Calculated properties

formula; symmetry; case; method; remark; result; measured
Cu4 Ga1 Mn1; Cmmm, no. 65; -; r2SCAN with spin–orbit coupling; -; "magnetocrystalline anisotropy K 0.026 MJ/m³; MAE 0.012 meV per magnetic atom; anisotropy field 0.11 T; magnetic hardness parameter √(K/(μ₀M_s²)) 0.29; theoretical (BH)_max 42 kJ/m³; spin magnetization 0.61 T"; -
Cu1 F2 O1; C2/m, no. 12; -; r2SCAN+rVV10; -; maximum local spin magnetic moment μ_spin within a sphere 0.76 Bohr magnetons; -
Al1 Ni2 Sb1 Ti2; I-42d, no. 122; -; r2SCAN; -; "shear modulus 83.4 GPa; Young's modulus of elasticity 209 GPa; Poisson's ratio ν 0.25; density 6.17 g cm⁻³; incompressibility K 139 GPa; A^U 0.00"; -
Fe1 La6 Ni2; P21/c, no. 14; -; r2SCAN; -; density of states at the Fermi energy 1.02 per eV per atom; -
Fe4 Ga1 Mn1; Cmmm, no. 65; -; PBEsol; -; "density 8.81 g cm⁻³; formation energy ΔEcp relative to the most competing phases 63 meV/atom; D(EF) 0.77 per eV per atom"; -
Ir1 Ni1 Zn1 Zr1; I-4m2, no. 119; -; r2SCAN; -; worst-axis resistivity scaling figure of merit ρ0 × λ 50.2 ×10⁻¹⁶ Ω m²; -
C15H10Cl2O2; P-1, no. 2; -; r2SCAN+rVV10; -; "distance to the convex hull 241 meV/atom; crystal binding energy relative to isolated atoms 5.22 eV atom⁻¹; density 1.57 g cm⁻³"; -
Ga1 Rh5 Sc4; P4/mmm, no. 123; -; r2SCAN; -; "reflectance at a wavelength of 450 nm 33 %; reflectance at a wavelength of 550 nm 45 %; reflectance at a wavelength of 633 nm 52 %; reflectance at a wavelength of 650 nm 53 %"; -
tetragonal TiAl(101) on a monoclinic La2Si2O7(100) substrate; -; -; r2SCAN+rVV10; -; "minimum interfacial distance 1.94 Å; interface dipole potential step ΔV 2.60 eV"; -
Cu3Au-type Pt3Sn; -; uniaxially strained by -1% along [111]; revTPSS; -; calculated VBM–CBM gap 0.00 eV; -
Hf3 O8 Si1; I-42m, no. 121; -; r2SCAN; -; calculated spin-orbit-corrected direct band-gap energy 5.32 eV; -
Os2Ge3; Pbcn; -; r2SCAN; -; "distance to the convex hull 0.0 meV/atom; crystal binding energy relative to isolated atoms 5.63 eV atom⁻¹; density 12.9 g cm⁻³; formation enthalpy with spin-orbit coupling -0.028 eV atom⁻¹"; density = 12.82 g/cm³ (orthorhombic Ru2Ge3 type, X-ray density)
Cd2SnGeAs2Sb2; P1; -; SCAN; doubtful: it includes the strain energy of another functional's geometry; formation energy from the elements -0.06 eV atom⁻¹; -
Au2 Cs3 P2 Rb1; Pm, no. 6; -; r2SCAN; -; "unit-cell parameter a 6.502 Å; cell length b 6.649 Å; lattice parameter c 6.748 Å; density 5.683 g cm⁻³; mean nearest-neighbour distance 3.007 Å; conventional-cell β 109.7 °"; -
RhPt3B2; Pm; -; r2SCAN; -; "small-sphere absorption in water over the 400–700 nm range 16 μm²/μm³; small-sphere absorption in water over the 700–1350 nm range 6.3 μm²/μm³"; -
SiN0.724 glass (density 2.828 g/cm³); -; -; r2SCAN with HSE06's shift; "a learned potential made the glass; this method failed a lab check: refractive index"; real part of the refractive index at 633 nm 2.982; -